Calculated properties

When Mn3As2 in C2/m is calculated with r2SCAN+rVV10, the cell volume is 366.6 Å³, the number of formula units Z is 4 and the volume per atom is 18.33 Å³. We ran DFT (LDA) on CaNiCoC2 in I-4m2 and found that its unit-cell volume is 109.4 Å³, its number of formula units Z is 2 and its volume per atom is 10.94 Å³. We ran DFT-PBE on SnPbSi6 in R3m and found that its conventional cell volume (hexagonal axes, Z = 3) is 582.3 Å³. We ran PET-OMAD-S (machine-learned potential) on ordered Hf0.5Ti0.5RhAs in P-4m2 and found that its unit cell volume (6 atoms) is 104.1 Å³. We ran DFT-r2SCAN on Zr2PdSb3 in P-4m2 and found that its unit cell volume is 135.3 Å³ and its number of atoms in the cell is 6. We ran MACE-MPA-0 (machine-learned potential) on HfVP in P-62m and found that its volume of the unit cell (9 atoms) is 134.3 Å³. When Bi2As4SeTe8 in Cm is calculated with PBE+D3(BJ), the cell volume V (30 atoms) is 859.8 Å³. When PuICl in C2/m is calculated with r2SCAN+rVV10, the volume of the unit cell (Z = 4) is 392.8 Å³ and the volume per atom is 32.73 Å³. We ran HISS on Ta5WRu6 in Immm and found that its volume of the unit cell (24 atoms) is 368.7 Å³. We ran PET-MAD-S 1.6 (machine-learned potential) on TiNbTaAl5 in P4/mmm and found that its unit-cell volume is 131.0 Å³, its number of formula units Z is 1 and its volume per atom is 16.38 Å³. We ran MACE-MPA-0 (machine-learned potential) on Zr2HfN3 in Immm and found that its unit cell volume (Z = 2) is 144.5 Å³. When ZrIrGa5 in P4/mmm is calculated with DFT-HSE06, the unit cell volume (7 atoms) is 119.6 Å³. When SrRuO4F in C2/m is calculated with HISS, the unit-cell volume (28 atoms) is 539.4 Å³. We ran DFT-r2SCAN on CaNiPd6 in Fm-3m and found that its unit cell volume (32 atoms) is 492.2 Å³. When TaMoN in P4/nmm is calculated with PET-OMAD-S (machine-learned potential), the unit cell volume is 72.75 Å³ and the number of formula units Z is 2. When BaCa2Pb3S6 in C2/m is calculated with DFT-PBEsol, the unit cell volume is 617.8 Å³ and the number of formula units Z is 2.